Computed values

When NV⁻ in diamond (ε = (−1.8, −1.8, −1.8)%, [¹³C] = 1.4%) is calculated with PBE (216 sites) and PyCCE, the isotropic ¹³C hyperfine coupling constant A_iso at C1 is 130 MHz, the nuclear memory count per defect centre is 0.479 and the Ramsey decay time is 1.07 µs.